Zr3Pd12In (P4/mmm) / r2SCAN meta-GGA / orbital-resolved DOS at E_F for Zr 4d (eV⁻¹ per Zr atom) 0.22 / orbital-resolved DOS at E_F for Pd 4d (eV⁻¹ per Pd atom) 0.042 / orbital-resolved DOS at E_F for In 5s (eV⁻¹ per In atom) 0.040 / orbital-resolved DOS at E_F for In 5p (eV⁻¹ per In atom) 0.26
Sn5Po6 (C2/m) / r²SCAN+rVV10 / orbital-resolved DOS at E_F for Sn 5s (eV⁻¹ per Sn atom) 0.26 / orbital-resolved DOS at E_F for Sn 5p (eV⁻¹ per Sn atom) 0.16 / orbital-resolved DOS at E_F for Po 6p (eV⁻¹ per Po atom) 0.70
Ni3Sr2P3 (Immm) / r2SCAN meta-GGA / orbital-resolved DOS at E_F for Sr 4d (eV⁻¹ per Sr atom) 0.19 / orbital-resolved DOS at E_F for Ni 3d (eV⁻¹ per Ni atom) 0.67 / orbital-resolved DOS at E_F for P 3p (eV⁻¹ per P atom) 0.31
TaBaSe3 (P6_3/mmc) / r²SCAN+rVV10 / orbital-resolved DOS at E_F for Ba 5d (eV⁻¹ per Ba atom) 0.15 / orbital-resolved DOS at E_F for Ta 5d (eV⁻¹ per Ta atom) 0.73 / orbital-resolved DOS at E_F for Se 4p (eV⁻¹ per Se atom) 0.11
Sn5IrSr (P4/mmm) / r2SCAN meta-GGA / orbital-resolved DOS at E_F for Sr 4d (eV⁻¹ per Sr atom) 0.10 / orbital-resolved DOS at E_F for Ir 5d (eV⁻¹ per Ir atom) 0.33 / orbital-resolved DOS at E_F for Sn 5s (eV⁻¹ per Sn atom) 0.064 / orbital-resolved DOS at E_F for Sn 5p (eV⁻¹ per Sn atom) 0.24
MgCo2Ga (P4/mmm) / r2SCAN meta-GGA / orbital-resolved DOS at E_F for Co 3d (eV⁻¹ per Co atom) 0.73 / orbital-resolved DOS at E_F for Ga 4s (eV⁻¹ per Ga atom) 0.016 / orbital-resolved DOS at E_F for Ga 4p (eV⁻¹ per Ga atom) 0.17
RhYP (P-6m2) / r2SCAN meta-GGA / orbital-resolved DOS at E_F for Y 4d (eV⁻¹ per Y atom) 0.45 / orbital-resolved DOS at E_F for Rh 4d (eV⁻¹ per Rh atom) 0.60 / orbital-resolved DOS at E_F for P 3p (eV⁻¹ per P atom) 0.40
Ga2IrTi (Cmcm) / r2SCAN meta-GGA / orbital-resolved DOS at E_F for Ti 3d (eV⁻¹ per Ti atom) 0.93 / orbital-resolved DOS at E_F for Ir 5d (eV⁻¹ per Ir atom) 0.33 / orbital-resolved DOS at E_F for Ga 4s (eV⁻¹ per Ga atom) 0.014 / orbital-resolved DOS at E_F for Ga 4p (eV⁻¹ per Ga atom) 0.15